Computed values

1. Pd (110) contact to monolayer α-In2Se3 (octahedral In down): r²SCAN+rVV10 unrelaxed W_sep 1.856 J/m2, interfacial separation d_int 1.852 angstrom, work function Φ of the contact 4.801 eV, change in vacuum level upon adsorption of the 2D material -0.691 eV